the interface of Hg0.125Mg0.875S0.5625Te0.4375 with InAs, pseudomorphic on InAs(110) was studied in HSE06 + spin-orbit coupling (remark: this method failed a lab check: barrier for electrons), where its conduction band offset (InAs relative to Hg0.125Mg0.875S0.5625Te0.4375) equals -0.974 eV.
A Ti_Al center in Al2SrO4 (space group P2_1, monoclinic) (Wyck. 2a, frac. coords. 0.27 0.65 0.2) was studied in r2SCAN with HSE06 band edges, where its E_ZPL (hole capture, initial charge 0) equals 4.97 eV.
Ag2Mo5 (space group C2/m, monoclinic) was studied in DFT (PBEsol), where its E_form equals 0.4 eV atom⁻¹.
amorphous Nb0.6Si0.4O2.3 on GaN was studied in r2SCAN meta-GGA (remark: a learned potential made the glass), where its density of the dielectric equals 3.01 g/cc and its electronic dielectric constant of the gate insulator equals 3.03.